First-principles data

r²SCAN shifted to the HSE06 gap predicts that AlAgSi3O8 [P-1, No. 2] has a n∞ of 1.58, a high-frequency dielectric constant of 2.51, an index of refraction at 589 nm of 1.59, a Δn(λ → ∞) of 0.013, a 589 nm birefringence of 0.014 and an Abbe value of 73.
TM gives La6As2SbBi2P [C2/m, No. 12] a calculated VBM–CBM gap of 0.00 eV.
r²SCAN predicts that the (010) surface plane of orthorhombic Cu3Ge (top layer a half layer of CuGe, then 2 Cu) has an isotropic surface stress f (tensile positive) of 1.1 N/m.
r²SCAN+rVV10 predicts that P63/mmc BN(0001) on C2/m Ga2O3(100) has a work per unit area to separate the interface into two free surfaces of 0.389 J m-2, a shortest distance across the interface of 2.99 angstrom and an interface dipole potential step ΔV of -0.283 eV.
r²SCAN+SOC predicts that free carriers (electrons) in SnCuLa [P6_3/mmc, No. 194] (remark: The undoped crystal's own electrons and holes change the coefficient by 10 μV/K or more up to 10²¹ per cm³ at 300 K, up to 10²¹ at 600 K and up to 10²¹ at 900 K, and the second set's often at heavier doping and lower temperature too. Those values hang on the overlap, and on giving electrons and holes the same relaxation time. r2SCAN can close a real gap. HSE06 gives these bands no gap) has a S (300 K, doping 1e+18 cm⁻³) of -12 μV/K, a S (300 K, doping 1e+19 cm⁻³) of -12 μV/K, a S (300 K, doping 1e+20 cm⁻³) of -12 μV/K and a S (300 K, doping 1e+21 cm⁻³) of -9 μV/K.
r²SCAN predicts that Sc5Zn2Te [I4/mcm] has a ΔEf of -0.54 eV/atom.
HSE gives C16H16Np [P21/c] a calculated Eg^dir of 2.83 eV.
r²SCAN+D3(BJ) gives the neutral point defect S_Se in MoSSe [Pmma, No. 51] (24-atom cell, chemical potentials of the pure elements) an E_form of -0.44 eV.
r²SCAN+rVV10 with HSE06 band edges predicts that P4/nmm BaHBr(101) on F-43m GaAs(110) has a VBM of BaHBr relative to GaAs of -1.75 eV and a CBM of BaHBr relative to GaAs of 1.02 eV.
r²SCAN+rVV10 gives the (101) surface plane of BiIn4Te2 [I4_1/amd, No. 141] a surface energy γ of 0.35 J m-2.
r²SCAN+rVV10 gives Pb7SeBr12 [R-3, No. 148] a net magnetization of 0.00 Bohr magnetons per atom.
HSE06+SOC gives NiY6Br10 [P-1, No. 2] an undoped thermopower S at 600 K with relaxation time inversely proportional to the DOS of -482 μV/K and an undoped thermopower S at 900 K with relaxation time inversely proportional to the DOS of -369 μV/K.
r²SCAN predicts that TaAlSrO5 [C2/c, No. 15] has an electron mass 6° off the c-axis of 0.57 m₀, an effective mass of conduction electrons along a direction inclined 6° to the reciprocal lattice vector a* of 5.9 m₀ and an electron m* (∥ b) of 6.0 m₀.
PET-OMat-S (machine-learned potential) gives Cu2NaKBr4 [I222, No. 23] a wavenumber of the lowest-lying optical phonon at the Brillouin zone centre (negative if imaginary) of 38.35 cm^-1.
r²SCAN predicts that Nb3IrTe6 [P6_322, No. 182] has an ε1 at 633 nm of 6.5 and an imaginary relative permittivity (2nk) at 633 nm of 11.
r²SCAN predicts that RuBaGe3 [I4mm, No. 107] has a Ba-site Vzz of 2.54 ×10²¹ V/m², an asymmetry parameter of the electric field gradient at Ba of 0.00, a magnitude of the Ba quadrupole coupling constant of 14.5 MHz, a highest-frequency Ba NQR line of 7.25 MHz, a Ru-site Vzz of 3.83 ×10²¹ V/m² and an asymmetry parameter of the electric field gradient at Ru of 0.00.
GGA-PBEsol gives IrNbSi [F-43m, No. 216] a Poisson's ratio from the Hill-averaged bulk and shear moduli of 0.324, a longitudinal sound speed in the polycrystalline material of 5.767 km s⁻¹, a S-wave velocity of the polycrystalline material of 2.946 km s⁻¹ and a Debye temperature derived from elastic moduli of 381.9 K.
r²SCAN+rVV10 gives CuC10N4H4S4Cl2 [P-1, No. 2] an elastic constant C44 of 14.8 GPa, an elastic constant C55 of 10.7 GPa, an elastic constant C66 of 10.1 GPa, an elastic constant C14 of -0.7 GPa, an elastic constant C15 of 1.4 GPa and an elastic constant C16 of -1.2 GPa.
r²SCAN gives NiTiGe [P6_3mc, No. 186] a mean atomic volume of 14.5 Å³/atom.
r²SCAN gives MnCo2AuN [P4/mmm] a ΔEf of -0.21 eV/atom.
r²SCAN+rVV10 gives Rb5O2F [Cmcm, No. 63] an energy above the hull (EAH) of 82 meV per atom, a cohesive energy of the solid of 2.83 eV/atom and a ρ of 3.19 g/cm3.
r²SCAN with HSE06 band edges gives interstitial H in CaCu2S2 [P-3m1] (in the growth that favours it most) a formation energy in the +1 charge state with the Fermi level at the valence band maximum of 1.26 eV, a formation energy in the 0 charge state with the Fermi level at the valence band maximum of 2.21 eV and a formation energy in the -1 charge state with the Fermi level at the valence band maximum of 3.40 eV.
r²SCAN+rVV10 predicts that Pb7SiTe8 [Fm-3m, No. 225] has a ΔEf of -0.36 eV/atom.
r²SCAN with HSE06 band edges gives the point defect Cr_Y in BiY3O3 [C2/m, No. 12] (Wyckoff 4i, at 0.13 0 0.9 in direct coordinates) (remark: further charges may be stable) a no-phonon line energy for electron trapping by the defect in charge state -1 of 0.45 eV, a structural relaxation energy after a defect of charge -1 captures an electron of 0.35 eV, a mean phonon energy Eph for capture of an electron by the -1 charge state of 16 meV, a lower bound on the electron–phonon coupling strength (Huang–Rhys S) for electron capture at defect charge -1 of 21.9 and a classical electron capture barrier for charge state -1 of 0.01 eV.